At the r2SCAN+U level, Fe2PtO6 [Pnnm] shows a Fe-site V$_{zz}$ of 2.22 ×10²¹ V/m² and a η of the EFG at Fe of 0.08.